{"formula": "GeSb₂Te₄", "sg": "R3m, rhombohedral", "xc": "LDA", "conventional cell volume (hexagonal axes, 21 atoms) [Å³]": 635.7, "volume per atom [Å³]": 30.27}
{"formula": "HfRh₅Ge", "sg": "P4/mmm, tetragonal", "xc": "r²SCAN", "unit cell volume (7 atoms) [Å³]": 106.8, "volume per atom [Å³]": 15.25}
{"formula": "HfClF3", "sg": "I4mm", "xc": "r²SCAN", "volume of the conventional unit cell [Å³]": 190.9, "number of atoms in the cell": 10, "volume per atom [Å³]": 19.09}
{"formula": "LiIr₂Si₂", "sg": "I4/mmm, tetragonal", "xc": "r²SCAN", "conventional cell volume (10 atoms) [Å³]": 156.4}